Computed values

cubic Cs2Pb2O3 in I213 was studied in r2SCAN+rVV10, where its unit cell volume (Z = 4) equals 730.0 Å³.